First-principles data

Within HSE06 with independent particles, Mg₃K₂Cs₂F₁₀ in #139 (wavelength: 589) is found to have an absorption coefficient at 589 nm on HSE06's bands of 0 per μm, an electronic permittivity by independent particles on HSE06's bands of 2.16 and a Abbe number on HSE06's bands of 102.5.